DFT results

ordered Zr0.75Ti0.25O2 (I-42m, #121), neutral oxygen monovacancy, under O-rich conditions, 8i site with fractional coordinates 0.22, 0.22, 0.41 by r2SCAN → formation energy 5.9 eV
Hf4AlC2Se (P-6m2, #187), neutral selenium monovacancy, 32-atom cell, chemical potentials of the pure elements by PBEsol → formation energy 3.6 eV
In(TeO3)F (P21/c, #14), neutral indium monovacancy, indium-rich environment by r²SCAN+rVV10 → formation energy 8.0 eV
BaPtGa3 (I4mm, #107), neutral platinum monovacancy, 25-atom cell, chemical potentials of the pure elements by PBEsol → formation energy 2.3 eV